Calculations on ZrTi2Ni4As4 (Pm) with r2SCAN yield a ⟨V$_{Bader}$⟩(Zr) of 13.5 Å³, a ⟨V$_{Bader}$⟩(Ti) of 10.3 Å³, a ⟨V$_{Bader}$⟩(Ni) of 12.8 Å³ and a ⟨V$_{Bader}$⟩(As) of 20.3 Å³. Calculations on LaRuH$_5$ (P2$_1$/m) with r2SCAN yield a ⟨V$_{Bader}$⟩(La) of 20.0 Å³, a ⟨V$_{Bader}$⟩(Ru) of 16.4 Å³ and a ⟨V$_{Bader}$⟩(H) of 6.0 Å³. With r2SCAN, we obtain for Ti$_3$TaMn$_2$ (P4/mmm) a ⟨V$_{Bader}$⟩(Ti) of 10.6 Å³, a ⟨V$_{Bader}$⟩(Ta) of 22.6 Å³ and a ⟨V$_{Bader}$⟩(Mn) of 17.1 Å³. With r2SCAN, we obtain for MgAg$_4$Sb (C2/m) a ⟨V$_{Bader}$⟩(Mg) of 6.6 Å³, a ⟨V$_{Bader}$⟩(Ag) of 20.5 Å³ and a ⟨V$_{Bader}$⟩(Sb) of 25.5 Å³.